According to r²SCAN, the (001) surface plane of Cr₃MnO₆ [P2₁] has an adsorption energy of the undissociated H₂ molecule with the r²SCAN meta-GGA of -0.28 eV.
At the r²SCAN level, the (131) surface plane of Nb₅B₆ [Cmmm] shows an adsorption energy of the undissociated H₂ molecule with the r²SCAN meta-GGA of -0.44 eV.